Simulation summary

- C12H17Cl3N2Pd (P-1): r²SCAN+rVV10 conventional cell volume (Z = 2) 722.4 Å³
- Ho3AlC3 (Pmma): r²SCAN conventional cell volume 244.6 Å³, number of formula units Z 2
- Pt2Si (P-62m): MACE-MPA-0 (machine-learned potential) conventional cell volume (Z = 3) 133.3 Å³
- NbWS2Se2 (P-6m2): PBE+D3(BJ) conventional cell volume (6 atoms) 114.9 Å³
- niobium palladium silicide Nb2PdSi2 (Immm): LDA conventional cell volume (Z = 2) 147.6 Å³
- antifluorite magnesium germanide: LDA conventional cell volume 250.6 Å³, number of atoms in the cell 12, volume per atom 20.88 Å³
- alpha-calcium: PBE conventional cell volume 168.5 Å³, number of atoms in the cell 4, volume per atom 42.12 Å³
- Hf4Si3Ge (Pm-3m): r²SCAN conventional cell volume 153.8 Å³, number of formula units Z 1
- C9H18ClN (P21): r²SCAN+rVV10 conventional cell volume (58 atoms) 469.2 Å³, volume per atom 8.090 Å³
- yttrium scandium copper silicide YScCu2Si2 (Imm2): PBEsol conventional cell volume 402.9 Å³, number of atoms in the cell 24
- lanthanum nickel hydride LaNi2H7 (Amm2): r²SCAN conventional cell volume 155.2 Å³, number of formula units Z 2
- V2TiSiC4 (P3m1): r²SCAN conventional cell volume (8 atoms) 92.12 Å³
- NaBeAs (P63/mmc): HSE06 conventional cell volume (6 atoms) 112.4 Å³
- lithium oxide Li3O (P-31m): HSEsol conventional cell volume 114.5 Å³, number of formula units Z 2
- silver indium titanium selenide Ag3InTiSe4 (P-43m): PBEsol conventional cell volume 242.7 Å³, number of formula units Z 1
- BaTeSe2 (Pm): r²SCAN+rVV10 conventional cell volume (4 atoms) 125.3 Å³